crystal & symmetry & theory & conventional cell volume [Å³] & number of atoms in the cell \\
\hline
W$_{6}$B$_{3}$C & Amm2 & vdW-DF & 239.2 & 20 \\